Simulation summary

YMg6Zn2 (P4/mmm) by r2SCAN → unit cell volume (9 atoms) 194.4 Å³
Na2BiSbO6 (R3, No. 146) by PBE → unit cell volume (hexagonal axes) 430.9 Å³, number of atoms in the cell 30, volume per atom 14.36 Å³
Sc6Ru3Au2 (Immm, No. 71) by PBEsol → conventional cell volume 397.0 Å³, number of atoms in the cell 22
orthorhombic tridymite (SiO2) (C2221, No. 20) by PBE → cell volume V 377.4 Å³, number of formula units Z 8
TiNiSi-type MnCoGe by PBEsol → conventional cell volume (12 atoms) 148.2 Å³
Ru3B (Cmcm, No. 63) by r2SCAN → unit cell volume 186.2 Å³, number of atoms in the cell 16, volume per atom 11.64 Å³
RuPtGa2 (Fm-3m, No. 225) by r2SCAN → unit cell volume (16 atoms) 223.7 Å³
ScAuSe2 (R-3m) by r2SCAN → volume of the conventional unit cell (hexagonal axes, Z = 3) 314.3 Å³
Ru4SiGe3 (R3, No. 146) by PET-OMat-S (machine-learned potential) → conventional cell volume (hexagonal axes) 343.1 Å³, number of formula units Z 3
Na3MoO3N (Pmn21) by r2SCAN → volume of the unit cell (Z = 2) 250.9 Å³
Cu2ZnVS4 (I-4, No. 82) by PET-OMat-S (machine-learned potential) → unit-cell volume (16 atoms) 300.7 Å³
CdZn3O4 (Cm, No. 8) by r2SCAN → unit-cell volume 207.0 Å³, number of formula units Z 2
CsNa2YCl6 (R3, No. 146) by PBEsol → conventional cell volume (hexagonal axes, 30 atoms) 874.4 Å³
BiAlSe3 (R3c) by PBEsol → cell volume (hexagonal axes, Z = 6) 736.1 Å³, volume per atom 24.54 Å³
Al5InN6 (P31m, No. 157) by r²SCAN+D3(BJ)-ATM → unit cell volume 132.8 Å³, number of formula units Z 1, volume per atom 11.07 Å³
Cu2SiSeTe2 (Cmc21, No. 36) by PET-OMat-S+D3(BJ) (machine-learned potential) → cell volume 566.0 Å³, number of atoms in the cell 24, volume per atom 23.58 Å³